First-principles data

DFT-PBEsol run on SrCaSSe (R3m) finished: conventional cell volume (hexagonal axes) = 310.8 Å³, number of formula units Z = 3, volume per atom = 25.90 Å³